r2SCAN run on cubic ZnCr₂Se₄ (Fd-3m) finished: mean spins with what they induce (Cr) = 3 μB
r2SCAN run on tetragonal Au₈In (I4/mmm) finished: field gradient Vzz (In) = 0.65 ×10²¹ V/m², field gradient's asymmetry (In) = 0.27, quadrupole coupling size (In) = 12.2 MHz, highest NQR line (In) = 2.02 MHz